Br₇Li (space group P-1, no. 2) was studied in r²SCAN+rVV10, where its occupation n_4p per Br atom equals 5.1 and its occupied Br 4p band centre relative to the VBM equals -2.08 eV.

rhombohedral boron nitride (T = 600 K) was studied in r²SCAN+rVV10, where its median free path of the heat carriers equals 32 nm, its thermal-conductivity-weighted median phonon group velocity equals 11 km/s and its median relaxation time τ of the heat carriers equals 2.7 ps.